Computed values

Q: What does r2SCAN+rVV10 give for GdCeSi2Br2 in P3m1?
A: The distance between nearest silicon atoms is 2.35 Å, the dNN(Gd–Br) is 2.97 Å and the dNN(Ce–Br) is 3.03 Å.

Task: estimate the DFT-r2SCAN result for Ni9La3Si2 in Immm.
Answer: lanthanum 5d density of states at the Fermi energy per eV per lanthanum atom 0.49, lanthanum 4f density of states at the Fermi energy per eV per lanthanum atom 0.060, nickel 3d density of states at the Fermi energy per eV per nickel atom 0.57 and silicon 3p density of states at the Fermi energy per eV per silicon atom 0.44

Task: estimate the r2SCAN+U result for MoCr14O24 in P-1.
Answer: valence-band separation Ev1 − Ev2 within the VBM spin channel 0.36 eV

Task: estimate the r2SCAN+rVV10 result for CoRh2Te6 in C2/m.
Answer: density of states at the Fermi energy 0.52 per eV per atom